Calculated properties

- cubic magnesium telluride MgTe [Fm-3m]: LDA cell volume (8 atoms) 207.0 Å³
- tetragonal In3SbP2 [I-4m2]: WC unit-cell volume (12 atoms) 344.7 Å³
- SiO2 [Ia-3d]: r2SCAN unit cell volume 2480 Å³, number of atoms in the cell 144, volume per atom 17.22 Å³
- tetragonal Ir3CuAl4 intermetallic [P4/mmm]: PET-OMAD-S (machine-learned potential) unit cell volume 106.3 Å³, number of formula units Z 1
- triclinic NiO2F2 [P-1]: r2SCAN+rVV10 unit cell volume (10 atoms) 107.6 Å³, volume per atom 10.76 Å³
- tetragonal Fe5Co4Ni intermetallic [P4/mmm]: EAM (force field) cell volume (Z = 1) 114.0 Å³
- L10 AuCu [P4/mmm]: PBE unit-cell volume 30.00 Å³, number of atoms in the cell 2, volume per atom 15.00 Å³
- monoclinic hafnium tin oxide Hf3SnO2 [C2/m]: PBEsol unit cell volume 372.9 Å³, number of atoms in the cell 24
- TiRuPdPt [Pmmm]: BEEF-vdW cell volume V (Z = 1) 59.93 Å³
- zinc-blende ZnSe [F-43m]: rev-vdW-DF2 unit cell volume (Z = 4) 188.2 Å³, volume per atom 23.53 Å³
- Cu2ZnPbS4 [I-4]: PET-OMat-S (machine-learned potential) unit-cell volume (Z = 2) 338.6 Å³
- tetragonal Ge2ZrTiO8 [P-42m]: PBE cell volume 127.4 Å³, number of formula units Z 1